Computed values

ScSb (scandium monoantimonide) (P6<sub>3</sub>/mmc)
functional: HSE06
computed VBM–CBM gap: 0.0 eV

Co<sub>2</sub>Ta (I4/mmm)
functional: vdW-DF-cx
computed VBM–CBM gap: 0.0 eV